Calculated properties

Compound & Symmetry & System & Method & Remark & Result & expt. \\
\hline
CaScCu2 & P4/mmm & - & DFT (r2SCAN) & - & Sc 3d orbital occupancy per atom 2.1; DOS-weighted average of E − EF over occupied Sc 3d states -1.84 eV; Cu 3d orbital occupancy per atom 9.7; DOS-weighted average of E − EF over occupied Cu 3d states -3.17 eV & - \\
monoclinic Sn2Cr3Se8 & C2/m, no. 12 & - & DFT (r2SCAN) & - & elastic stiffness C11 103 GPa; elastic stiffness C12 22.9 GPa; elastic stiffness C13 25.9 GPa; elastic stiffness C22 97.3 GPa; elastic stiffness C23 18.0 GPa; elastic stiffness C33 60.8 GPa & - \\
Tl2U3TiO12 & R-3m & - & r²SCAN shifted to the HSE06 gap + spin-orbit coupling & - & direct absorption edge (α = 1 μm⁻¹) 3.39 eV; calculated absorption edge offset above Eg 0.37 eV; direct absorption edge (α = 10 μm⁻¹) 4.16 eV; optical absorption coefficient for vertical transitions at a wavelength of 589 nm 0.00 per μm; maximum theoretical PV efficiency for a 0.5-micrometer-thick absorber (direct absorption only) 1.7 % & - \\
A15 V3Ge & - & - & r²SCAN, from the optical spectrum & - & Drude plasma frequency 3.53 eV & - \\
rhombohedral YAg2KF6 & R3, no. 146 & - & DFT (r2SCAN) & - & calculated band gap 2.74 eV & - \\
UNCl & P4/nmm & - & DFT (PBEsol) & doubtful & density of electronic states g(E) within roughly 0.4 eV on either side of the Fermi level 1.605 states/eV per atom; electron spin polarization in an energy window around EF 94.08 % & - \\
orthorhombic CdTbCsSe3 & Cmcm, no. 63 & calculated at 600 K & r²SCAN+rVV10 & - & median group speed of heat-carrying modes in the direction of poorest heat conduction 0.84 km s⁻¹; median lifetime of phonons carrying heat along the worst-conducting direction 6.1 ps & - \\
monoclinic ZnPd8Sb2 & C2/m, no. 12 & - & DFT (r2SCAN) & - & small-sphere absorption in water over the 400–700 nm range 21 μm²/μm³; small-sphere absorption in water over the 700–1350 nm range 5.9 μm²/μm³ & - \\
baddeleyite-type HfO2 & - & N_{i}–H_{i} pair & DFT (r2SCAN) & H_i–N_i(-2) can rearrange into a lower defect; the host may rearrange around H_i–N_i(-2); the host may rearrange around H_i–N_i(-4); H_i–N_i(-4) may not be converged; H_i–N_i can rearrange into a lower defect & transition level ε(-2/-4) measured from the VBM 4.33 eV & - \\
rhombohedral VAlIn2O6 & R3, no. 146 & calculated at 300 K & r²SCAN+U & - & κ_lat (a axis) 8.4 W/(m·K); κ_lat (b axis) 8.4 W/(m·K); LTC along the c-axis 9.1 W/(m·K) & - \\
hexagonal CaF2 & P63/m, no. 176 & - & DFT (r2SCAN) & - & density 3.10 g/cc; ΔE vs. competing phases 157 meV per atom; cohesive energy (E_coh) 5.37 eV/atom & CaF2 (Fm-3m): cohesive energy 1549 kJ/mol (atomization energy of the solid); CaF2 (phase not stated): density 3.21 g/cm³ (single crystal, 4 K) \\
AgPdAs2O7 & C2 & - & DFT (r2SCAN) & - & shortest As–O distance 1.66 angstrom; shortest Pd–O distance 2.01 angstrom; shortest Ag–O distance 2.27 angstrom & - \\
TiN(001) in contact with Si2N2O(010) & - & - & r²SCAN+rVV10 with HSE06 band edges & - & n-type Schottky barrier height 3.84 eV & - \\
monoclinic Mn3Co5O16 & Cm, no. 8 & - & r²SCAN+U shifted to the HSE06 gap & - & static index of refraction (electronic only) 2.91; high-frequency dielectric constant 8.47; n at 589 nm 3.51; birefringence Δn at long wavelengths 0.170; birefringence (λ = 589 nm) 0.383; direct absorption edge (α = 1 μm⁻¹) 2.18 eV & - \\
monoclinic GaIn2As2Sb & Cm, no. 8 & - & DFT (r2SCAN) & - & min. optical phonon freq. at Γ (imag. as negative) 47.89 1/cm; mean κ_lat (T = 300 K) 12.31 W/(m·K); mean phonon thermal conductivity κph at 300 K, excluding phonon-isotope scattering 12.37 W/(m·K) & - \\
tetragonal Zn2LuNaF8 & I422, no. 97 & - & DFT (r2SCAN) & - & principal component of the electric field gradient at the fluorine site 5.63 ×10²¹ V/m²; EFG asymmetry parameter η at the F site 0.36 & - \\
orthorhombic Ga4CuRhSc2 & Amm2, no. 38 & - & DFT (r2SCAN) & - & plasma energy ħω_p 3.88 eV; rms band velocity at the Fermi level 4.98 ×10⁵ m/s; ρλ 17.1 ×10⁻¹⁶ Ω m²; ħω_p,min 3.14 eV; maximum Drude plasma frequency 4.79 eV; product of bulk resistivity and mean free path (ρ0λ) along the optimal axis 11.8 ×10⁻¹⁶ Ω m² & - \\
triclinic CoGd7I12 & P1, no. 1 & calculated at 300 K & r²SCAN+rVV10 & - & lattice thermal conductivity κL of an individual 100 nm crystallite along the a axis 0.47 W/(m·K); phonon thermal conductivity in the b direction inside one 100 nm grain 0.49 W/(m·K); phonon thermal conductivity in the c direction inside one 100 nm grain 0.48 W/(m·K) & - \\
tetragonal NiEu2O4 & I4/mmm, no. 139 & - & r²SCAN+U & - & shortest Ni–O distance 1.87 angstrom; shortest Eu–O distance 2.29 angstrom & - \\
rhombohedral Ga2Hf5Si3 & R-3m, no. 166 & - & MACE-MPA-0 (machine-learned potential) & - & c44 85.70 GPa; νH 0.331; polycrystalline longitudinal sound velocity 4.015 km s⁻¹; polycrystalline transverse sound velocity 2.017 km s⁻¹; θD from the mean sound velocity 248.5 K & - \\
monoclinic ZnCsAs & C2/m, no. 12 & - & DFT (r2SCAN) & - & min. optical phonon freq. at Γ (imag. as negative) 32.91 1/cm; relative permittivity εr (electronic contribution, averaged over directions) 6.301; polarization-averaged long-wavelength refractive index 2.510 & - \\
Ag5CuF8 & I-4 & - & DFT (r2SCAN) & - & elastic stiffness C11 108 GPa; elastic stiffness C12 63.8 GPa; elastic stiffness C13 50.8 GPa; elastic stiffness C33 69.0 GPa; elastic stiffness C44 6.1 GPa; elastic stiffness C66 29.9 GPa & - \\
triclinic NiSeO2 & P1, no. 1 & calculated at 300 K & r²SCAN+U & - & 50% thermal conductivity accumulation frequency 44 1/cm; 90% thermal conductivity accumulation frequency 117 1/cm & - \\
rhombohedral MoTa4 & R-3m, no. 166 & - & DFT (r2SCAN) & without LO-TO splitting & highest Γ-point phonon frequency 210 1/cm & - \\
monoclinic Pd2SrS4 & P21/m, no. 11 & - & DFT (r2SCAN) & - & conduction-band effective mass 0.72 m_0 & - \\
kutnahorite (CaMnC2O6) & - & - & r²SCAN+U shifted to the HSE06 gap & - & ordinary-ray index of refraction at a wavelength of 589 nm 1.77; refractive index n in the crystallographic c direction at λ = 589 nm 1.57 & refractive index 1.727 (kutnohorite, at 589 nm, in the basal plane), refractive index 1.536 (single crystal, at 589 nm, along c) \\
orthorhombic SnPd2Mg8 & Imm2, no. 44 & - & DFT (r2SCAN) & - & principal component of the electric field gradient at the palladium site -1.41 ×10²¹ V/m²; EFG asymmetry parameter η at the Pd site 0.59; unsigned quadrupole coupling constant (QCC) of Pd 22.5 MHz; frequency of the uppermost Pd NQR line 6.38 MHz; principal component of the electric field gradient at the tin site 1.92 ×10²¹ V/m²; EFG asymmetry parameter η at the Sn site 0.31 & - \\
rhombohedral Ga2Co5Y2 & R-3m, no. 166 & - & DFT (r2SCAN) & - & nearest-neighbour spacing d(Co–Co) 2.44 angstrom; shortest Co–Ga distance 2.44 angstrom; shortest Y–Co distance 2.88 angstrom; shortest Y–Ga distance 2.99 angstrom & - \\
orthorhombic Ir2S3 & Pbcn, no. 60 & - & hybrid DFT (HSE06) & - & E_form -0.58 eV/atom & formation enthalpy -234 kJ/mol \\
monoclinic Hg2Ge2AsP3 & C2, no. 5 & vanadium incorporated on the germanium sublattice & r²SCAN with HSE06 band edges & - & no. of unpaired e⁻ (charge 0) 1; no. of unpaired e⁻ (charge -1) 2 & - \\
orthorhombic AuLaO3 & Ama2, no. 40 & - & SevenNet-l3i5 (machine-learned potential) & - & E_form -1.89 eV/atom & - \\
strontiofluorite (SrF2) & - & shear strain of +1.5% between the [001] and [110] directions & PET-MAD-S 1.6 (machine-learned potential) & - & E(ε) − E(0) 0.384 meV per atom; τ_shear 0.517 GPa & - \\